First-principles data

formula	symmetry	method	permittivity at 633 nm (ε1)	permittivity at 633 nm (ε2)
Mg4PdCu2	R-3m	r2SCAN	-16	11